Simulation summary

Q: What does PET-OMAD-S (machine-learned potential) give for monoclinic C1 Ge2 Mg3 N6 [C2/m]?
A: The volume of the conventional unit cell is 290.8 Å³ and the number of atoms in the cell is 24.

Task: estimate the GGA-PBE result for c-BN.
Answer: volume of the conventional unit cell 47.71 Å³, number of formula units Z 4 and volume per atom 5.964 Å³

Task: estimate the r²SCAN result for tetragonal Ag1 La2 Pt1 [P4/mmm].
Answer: volume of the conventional unit cell (Z = 1) 104.1 Å³

Q: What does BEEF-vdW give for tetragonal O2 Rb5 Rh1 Se1 [P4/mmm]?
A: The volume of the conventional unit cell is 310.9 Å³ and the number of atoms in the cell is 9.

Q: What does r2SCAN+SOC give for MgPd5 [Cmmm]?
A: The volume of the conventional unit cell is 180.7 Å³ and the number of formula units Z is 2.

Task: estimate the PET-OMat-S (machine-learned potential) result for triclinic As1 Ba2 Bi2 Sb3 [P1].
Answer: volume of the conventional unit cell 294.1 Å³ and number of atoms in the cell 8

Q: What does EAM (force field) give for cubic Pb [Im-3m]?
A: The volume of the conventional unit cell (2 atoms) is 62.23 Å³.

Q: What does r²SCAN give for cubic Al1 F6 Li1 Rb2 [Fm-3m]?
A: The volume of the conventional unit cell is 526.4 Å³ and the number of atoms in the cell is 40.

Q: What does GGA-PBEsol give for trigonal Al2 Co1 Cu1 Ni1 [P3m1]?
A: The volume of the conventional unit cell is 64.50 Å³, the number of formula units Z is 1 and the volume per atom is 12.90 Å³.

Task: estimate the r2SCAN+U result for Cr8Hf7SnF48 [I4/mmm].
Answer: volume of the conventional unit cell 2203 Å³ and number of formula units Z 2

Task: estimate the PET-OMat-S (machine-learned potential) result for hexagonal Ga3 In2 Y3 [P-6m2].
Answer: volume of the conventional unit cell (Z = 1) 201.3 Å³

Q: What does r²SCAN give for monoclinic Ag6 Au1 In4 Ni1 [Cm]?
A: The volume of the conventional unit cell (Z = 2) is 438.0 Å³.